Simulation summary

compound; space group; method; result
Zr4Ir7Si6; Im-3m; r²SCAN; "shear modulus 118 GPa; modulus of elasticity in tension 301 GPa; Poisson ratio (ν) 0.28; density ρ 11.9 g/cc; bulk modulus 226 GPa; universal anisotropy index (5G_V/GR + KV/KR − 6) 0.13"
SrPS4; P-1; r2SCAN+rVV10; "shear modulus 9.6 GPa; modulus of elasticity in tension 25.7 GPa; Poisson ratio (ν) 0.34; density ρ 2.76 g/cc; bulk modulus 26.5 GPa; universal anisotropy index (5G_V/GR + KV/KR − 6) 5.5"
Nb8W2Mo; C2/m; r²SCAN; "shear modulus 41 GPa; modulus of elasticity in tension 116 GPa"
SrCa2LaCu; P4/mmm; r²SCAN; "shear modulus 14.2 GPa; modulus of elasticity in tension 35.7 GPa; Poisson ratio (ν) 0.26; density ρ 3.18 g/cc; bulk modulus 24.3 GPa; universal anisotropy index (5G_V/GR + KV/KR − 6) 0.16"
CaPbTe2; P4/mmm; r2SCAN+rVV10; "shear modulus 26 GPa; modulus of elasticity in tension 64 GPa"
CuSbS; Pnma; r2SCAN+rVV10; "shear modulus 27 GPa; modulus of elasticity in tension 70 GPa"
Al2GeS; I-42d; r2SCAN+rVV10; "shear modulus 38 GPa; modulus of elasticity in tension 96 GPa"
VSbSe4; C2/m; r2SCAN+rVV10; "shear modulus 21.0 GPa; modulus of elasticity in tension 52.6 GPa; Poisson ratio (ν) 0.25; density ρ 5.55 g/cc; bulk modulus 27.4 GPa; universal anisotropy index (5G_V/GR + KV/KR − 6) 5.3"
Ni5AuB4; C2/m; PBEsol; "shear modulus 84 GPa; modulus of elasticity in tension 228 GPa"
ordered Zr3In0.25Al0.75; P4/mmm; r²SCAN; "shear modulus 57.7 GPa; modulus of elasticity in tension 145 GPa; Poisson ratio (ν) 0.26; density ρ 6.29 g/cc; bulk modulus 102 GPa; universal anisotropy index (5G_V/GR + KV/KR − 6) 0.70"
La6Al2SiSe14; P3; r2SCAN+rVV10; "shear modulus 27.8 GPa; modulus of elasticity in tension 71.4 GPa; Poisson ratio (ν) 0.29; density ρ 5.56 g/cc; bulk modulus 55.5 GPa; universal anisotropy index (5G_V/GR + KV/KR − 6) 0.21"
Y4RuIr3; P4/mmm; r²SCAN; "shear modulus 48.2 GPa; modulus of elasticity in tension 129 GPa; Poisson ratio (ν) 0.34; density ρ 10.8 g/cc; bulk modulus 135 GPa; universal anisotropy index (5G_V/GR + KV/KR − 6) 0.35"